DFT results

When VTiNbTaO₈ (space group No. 8) is calculated with DFT (LDA), the volume of the unit cell is 295.8 Å³, the number of formula units Z is 2 and the volume per atom is 12.33 Å³.